Calculated properties

1. SrLa₅N₆ (strontium lanthanum nitride) (space group C2/m): r²SCAN absorption of a small sphere in water (400 to 700 nm) 11 μm²/μm³, absorption of a small sphere in water (700 to 1350 nm) 7.3 μm²/μm³
2. ZrOsGe (zirconium osmium germanide) (space group P6̄2m): r²SCAN absorption of a small sphere in water (400 to 700 nm) 9.5 μm²/μm³, absorption of a small sphere in water (700 to 1350 nm) 5.6 μm²/μm³
3. intermetallic Rh₂In₂Sn (space group P4/mbm): r²SCAN absorption of a small sphere in water (400 to 700 nm) 19 μm²/μm³, absorption of a small sphere in water (700 to 1350 nm) 6.0 μm²/μm³
4. intermetallic Sc₂AgSn₃ (space group C2/c): r²SCAN absorption of a small sphere in water (400 to 700 nm) 13 μm²/μm³, absorption of a small sphere in water (700 to 1350 nm) 3.8 μm²/μm³